Simulation summary

| Crystal | Symmetry | Method | Result |
|---|---|---|---|
| trigonal HfN6Ru4V | P3m1, no. 156 | N12 | unit cell volume 117.3 Å³; number of atoms in the cell 12; volume per atom 9.772 Å³ |
| orthorhombic O4SnW | Pnna, no. 52 | r2SCAN+SOC | unit-cell volume (Z = 4) 330.3 Å³; volume per atom 13.76 Å³ |
| bridgmanite (magnesium metasilicate) | - | rigid-ion Morse (force field) | volume of the unit cell 173.7 Å³; number of formula units Z 4 |
| cubic CaCr2Te4 | Fd-3m, no. 227 | r2SCAN+rVV10 | conventional cell volume 1707 Å³; number of formula units Z 8 |
| hexagonal hafnium mononitride (HfN) | P63/mmc, no. 194 | r2SCAN+rVV10 | unit-cell volume 92.32 Å³; number of formula units Z 4; volume per atom 11.54 Å³ |
| rhombohedral CuLaMgNi3 | R3m, no. 160 | r2SCAN | volume of the conventional unit cell (hexagonal axes, 18 atoms) 271.3 Å³; volume per atom 15.07 Å³ |
| orthorhombic La4O8Pt | Cmmm, no. 65 | PBEsol | unit cell volume 366.6 Å³; number of atoms in the cell 26 |
| rhombohedral BaIPSr | R3m, no. 160 | MACE-MPA-0 (machine-learned potential) | conventional cell volume (hexagonal axes) 451.6 Å³; number of atoms in the cell 12; volume per atom 37.64 Å³ |
| triclinic Fe2PdS4 | P-1, no. 2 | r2SCAN+rVV10 | unit cell volume (Z = 1) 149.5 Å³ |
| MgFe4P12O36 | P1 | r2SCAN+U | volume of the unit cell 623.3 Å³; number of formula units Z 1 |
| cubic Br3ClRb4 | Pm-3m, no. 221 | HSE06 | volume of the conventional unit cell 329.2 Å³; number of formula units Z 1 |
| monoclinic C8H6S2 | P21/c, no. 14 | HSE06+D3(BJ) | unit cell volume 367.9 Å³; number of formula units Z 2 |